| formula | symmetry | functional | remark | result |
|---|---|---|---|---|
| FeSbO4 | #109 | r²SCAN+U | - | magnetic moment 0.00 μB/formula unit |
| Ti2MnRu | Fm-3m | rMS-RPBEl | - | total magnetic moment 0.40 μB per formula unit |
| Ba2VRuO6 | #69 | PBE+U | - | total magnetic moment 0.00 μB per formula unit |
| Zn2NiAsO6 | #15 | r²SCAN+U | - | total magnetic moment per formula unit 0.00 μB |
| Sc(CH3PO3)F·H2O | #19 | r²SCAN | - | total magnetic moment per formula unit 0.00 μ_B |
| Mo3N4 | Pm-3m | PBEsol | - | magnetic moment per formula unit 0.00 μB |
| Y3NiSb3 | #129 | r²SCAN | - | net moment 0.00 μB/formula unit |
| CoTeO3 | #62 | r²SCAN+rVV10 | - | net moment per formula unit 0.00 μB |
| Hf2VTiO8 | #21 | HSE06 | another spin order may be lower | magnetic moment per formula unit 1.00 μB |
| Cs15Ca16PdI16Br32 | #8 | r²SCAN0 | the magnetic order is undecided | magnetic moment 1.00 μB/formula unit |
| Co2Cu5 | R-3m | r²SCAN | another spin order may be lower | magnetic moment per formula unit 3.55 μB |
| K2LiCu2S3 | #38 | r²SCAN | - | total magnetic moment per formula unit 0.00 μB |
| MgSeO4·3H2O | #198 | r²SCAN | - | total magnetic moment per formula unit 0.00 μB |
| Lu2CCl2 | R-3m | r²SCAN+rVV10 | - | total spin moment 0.00 μB per formula unit |
| La2CuSiI | #194 | r²SCAN | the magnetic order is undecided | total magnetic moment 0.00 μB per formula unit |
| Hf2RhIr | #225 | r²SCAN | - | total magnetic moment per formula unit 0.00 μB |
| Bi2RhS4 | C2/m | r²SCAN | - | total magnetic moment per formula unit 0.00 μ_B |
| TaMo3Se6Te2 | #156 | mBEEF | another spin order may be lower | magnetic moment 0.76 μB/formula unit |
| CrMn2Co | #225 | LDA | doubtful | total spin moment 4.61 μB per formula unit |
| Li2NiF6 | #136 | r²SCAN+rVV10 | - | net moment per formula unit 0.00 μB |
| Y3PtC | Cmcm | PBEsol | - | total magnetic moment 0.00 μB per formula unit |
| Zr12Ge5C8 | P-62m | r²SCAN | - | net moment 0.00 μB/formula unit |
| Pd6Al2Si | #189 | r²SCAN | - | total magnetic moment 0.00 μB/formula unit |
| CaCd3O4 | #65 | r²SCAN | - | net moment 0.00 μB/formula unit |
| Fe4Pd4Ni5 | #87 | PBEsol | another spin order may be lower | magnetic moment per formula unit 16.17 μB |
| Rb4LiPa3Te8 | #166 | r²SCAN+rVV10 | - | total magnetic moment 4.0 μB per formula unit |
| Ca2IrGaO6 | #12 | rMS-RPBEl | other calculations of this phase find no net moment | total magnetic moment 1.97 μB per formula unit |
| CaBe(CO3)2 | #81 | r²SCAN | - | magnetic moment 0.00 μB per formula unit |
| K2CuP | #63 | r²SCAN | - | net magnetic moment 0.00 μB per formula unit |
| 2H-MoSeS | - | rev-vdW-DF2 | - | total spin moment 0.00 μB/formula unit |
| CoC2N2S2 | #12 | r²SCAN+rVV10 | other calculations of this phase find no net moment | net magnetic moment 1.00 μB per formula unit |
| Mo2Ga | #164 | r²SCAN | - | total spin moment per formula unit 0.00 μB |